Simulation summary

With r2SCAN+U, we obtain for Li3Co5O10 [C2/m, monoclinic] a cell volume V of 324.7 Å³, a number of atoms in the cell of 36 and a volume per atom of 9.020 Å³.
Calculations on Np3Tl [Pm-3m, cubic] with DFT-PBEsol yield a volume of the unit cell of 92.49 Å³ and a number of atoms in the cell of 4.
With DFT-r2SCAN, we obtain for PdAgZnIn [F-43m] a unit cell volume of 265.5 Å³ and a number of atoms in the cell of 16.
With DFT-r2SCAN, we obtain for La4RhPd3 [Pmm2, orthorhombic] a unit cell volume (8 atoms) of 200.6 Å³.
Calculations on MgS [Cmc21, orthorhombic] with LAK yield a conventional cell volume of 181.2 Å³ and a number of formula units Z of 4.
With DFT-r2SCAN, we obtain for TiPd4Zn5 [P4/mmm] a cell volume V (10 atoms) of 142.5 Å³.
Calculations on CaLaGa4 [F-43m, cubic] with DFT-r2SCAN yield a conventional cell volume of 505.1 Å³, a number of atoms in the cell of 24 and a volume per atom of 21.05 Å³.
With rVV10, we obtain for VTaCSe2 [P3m1, trigonal] a unit-cell volume (5 atoms) of 83.27 Å³.
With PET-OMat-S (machine-learned potential), we obtain for rock-salt InAs a unit cell volume (8 atoms) of 190.0 Å³ and a volume per atom of 23.75 Å³.
Calculations on Ta5V [P4/mmm] with SevenNet-l3i5 (machine-learned potential) yield a volume of the unit cell (6 atoms) of 105.0 Å³.
With PET-OMat-S (machine-learned potential), we obtain for Mo2Pt3Ni [P-6m2, hexagonal] a volume of the unit cell (Z = 1) of 89.10 Å³.
With r2SCAN+rVV10, we obtain for Ta2Nb5 [I4/mmm, tetragonal] a volume of the conventional unit cell of 250.0 Å³ and a number of atoms in the cell of 14.